First-principles data

SnCdCu2Te2Se2 (Fmm2, orthorhombic) by HSE06 → theoretical direct gap Eg^dir 0.53 eV, volumetric mass density 5.80 g/cm3, signed distance to the hull of all other phases (positive above) 17 meV per atom
AgSrP (P6_3/mmc, hexagonal) by r2SCAN → theoretical direct gap Eg^dir 0.59 eV